Computed values

Task: estimate the r²SCAN result for monoclinic Th2PuN5 (space group C2/c).
Answer: magnetization M 0.00 μB per atom

Q: What does r²SCAN give for tetragonal TiIr4Al5 (space group P4/mmm)?
A: The shear elastic modulus is 114 GPa, the tensile modulus is 287 GPa, the Poisson's ratio is 0.26, the theoretical density is 11.3 g/cm3, the incompressibility K is 195 GPa and the universal elastic anisotropy index is 0.69.